Simulation summary

DFT (PBEsol) predicts that LiSbTe2 in P4/mmm, No. 123 has a unit-cell volume (Z = 1) of 109.4 Å³.
r2SCAN meta-GGA predicts that KLaCd2O4 in P-3m1, No. 164 has a volume of the unit cell of 139.1 Å³ and a number of atoms in the cell of 8.
DFT (PBEsol) gives ZrTiPbS2 in Cmcm, No. 63 a unit cell volume (Z = 4) of 400.2 Å³.
PET-OMAD-S (machine-learned potential) gives ordered AgAlS0.5Te1.5 in C2, No. 5 a cell volume (16 atoms) of 437.2 Å³.
DFT (PBE) gives AuCu3-type ScIn3 a volume of the unit cell (Z = 1) of 92.51 Å³.
optB86b-vdW predicts that Zn3In2S6 in P3m1 has a unit cell volume of 237.8 Å³, a number of atoms in the cell of 11 and a volume per atom of 21.62 Å³.
r2SCAN meta-GGA gives Pt3Bi2Se2 in I2_13, No. 199 a cell volume (Z = 4) of 637.8 Å³.
PET-MAD-S 1.6+D3(BJ) (machine-learned potential) gives NaLuO2 in R-3m a volume of the unit cell (hexagonal axes, 12 atoms) of 152.6 Å³ and a volume per atom of 12.72 Å³.